First-principles data

Compound; Symmetry; Theory; Result
Sr2CdRuO6; C2/m; DFT (r2SCAN); "Sr 4d partial density of states at the Fermi level per eV per Sr atom 0.089; Cd 4d partial density of states at the Fermi level per eV per Cd atom 0.036; Ru 4d partial density of states at the Fermi level per eV per Ru atom 2.14; O 2p partial density of states at the Fermi level per eV per O atom 0.52"
intermetallic CaY₂Co; C2/m, no. 12; DFT (r2SCAN); "Ca 3d partial density of states at the Fermi level per eV per Ca atom 0.68; Y 4d partial density of states at the Fermi level per eV per Y atom 0.75; Co 3d partial density of states at the Fermi level per eV per Co atom 0.26"
intermetallic ReGa₃; P4₂/mnm, no. 136; DFT (r2SCAN); "Re 5d partial density of states at the Fermi level per eV per Re atom 0.94; Ga 4s partial density of states at the Fermi level per eV per Ga atom 0.036; Ga 4p partial density of states at the Fermi level per eV per Ga atom 0.34"
intermetallic NbV₂Ru; P4/mmm, no. 123; DFT (r2SCAN); "Nb 4d partial density of states at the Fermi level per eV per Nb atom 0.38; V 3d partial density of states at the Fermi level per eV per V atom 0.48; Ru 4d partial density of states at the Fermi level per eV per Ru atom 0.28"
yttrium iron ruthenium boride (YFeRuB₂); I4̄m2, no. 119; DFT (r2SCAN); "Y 4d partial density of states at the Fermi level per eV per Y atom 0.42; Fe 3d partial density of states at the Fermi level per eV per Fe atom 0.84; Ru 4d partial density of states at the Fermi level per eV per Ru atom 0.54; B 2p partial density of states at the Fermi level per eV per B atom 0.21"
AcReH9; P63/mmc; DFT (r2SCAN); "Ac 6d partial density of states at the Fermi level per eV per Ac atom 0.48; Ac 5f partial density of states at the Fermi level per eV per Ac atom 0.12; Re 5d partial density of states at the Fermi level per eV per Re atom 0.63; H 1s partial density of states at the Fermi level per eV per H atom 0.021"
CrMnFeSb; F-43m; DFT (r2SCAN); "Cr 3d partial density of states at the Fermi level per eV per Cr atom 0.36; Mn 3d partial density of states at the Fermi level per eV per Mn atom 0.034; Fe 3d partial density of states at the Fermi level per eV per Fe atom 0.54; Sb 5s partial density of states at the Fermi level per eV per Sb atom 0.018; Sb 5p partial density of states at the Fermi level per eV per Sb atom 0.078"
Mg3Rh3In2; Pmmm; DFT (r2SCAN); "Rh 4d partial density of states at the Fermi level per eV per Rh atom 0.37; In 5s partial density of states at the Fermi level per eV per In atom 0.070; In 5p partial density of states at the Fermi level per eV per In atom 0.28"
calcium rhodium silver silicide (Ca₂Rh₅AgSi₂); P4/mbm, no. 127; DFT (r2SCAN); "Ca 3d partial density of states at the Fermi level per eV per Ca atom 0.17; Rh 4d partial density of states at the Fermi level per eV per Rh atom 0.53; Ag 4d partial density of states at the Fermi level per eV per Ag atom 0.096; Si 3p partial density of states at the Fermi level per eV per Si atom 0.35"
intermetallic Pd₉AuBi₂; P4/mmm, no. 123; DFT (r2SCAN); "Pd 4d partial density of states at the Fermi level per eV per Pd atom 0.54; Au 5d partial density of states at the Fermi level per eV per Au atom 0.21; Bi 6s partial density of states at the Fermi level per eV per Bi atom 0.047; Bi 6p partial density of states at the Fermi level per eV per Bi atom 0.22"
intermetallic Mg₃Cu₈Sn; R3m, no. 160; DFT (r2SCAN); "Cu 3d partial density of states at the Fermi level per eV per Cu atom 0.11; Sn 5s partial density of states at the Fermi level per eV per Sn atom 0.043; Sn 5p partial density of states at the Fermi level per eV per Sn atom 0.72"
La2PtCu5; Cmcm; DFT (r2SCAN); "La 5d partial density of states at the Fermi level per eV per La atom 0.87; La 4f partial density of states at the Fermi level per eV per La atom 0.10; Pt 5d partial density of states at the Fermi level per eV per Pt atom 0.16; Cu 3d partial density of states at the Fermi level per eV per Cu atom 0.080"